First-principles data

We ran MACE-MPA-0 (machine-learned potential) on Nb3Fe (space group Fm-3m) and found that its unit cell volume (Z = 4) is 259.9 Å³.

When GaSi2 (space group Pmna) is calculated with r²SCAN, the cell volume V (Z = 24) is 1449 Å³.

We ran GGA-PBEsol on Ru4RhAl5 (space group P4/m) and found that its cell volume V (10 atoms) is 131.6 Å³.

We ran r2SCANh on Ga15AlHfSn7O40 (space group P1) and found that its unit cell volume (Z = 1) is 760.3 Å³.

When Na2CO3 (space group Pmmn) is calculated with GGA-PBE, the volume of the conventional unit cell is 156.1 Å³ and the number of formula units Z is 2.

We ran PET-OMAD-S (machine-learned potential) on galena (PbS) (space group Fm-3m) and found that its volume of the conventional unit cell (8 atoms) is 205.9 Å³ and its volume per atom is 25.74 Å³.

When HfPd3 (space group Pm-3m) is calculated with GGA-PBE, the cell volume V (Z = 1) is 64.72 Å³.

When Li4SeSO8 (space group P-1) is calculated with SevenNet-0 (machine-learned potential), the cell volume V (Z = 2) is 364.2 Å³.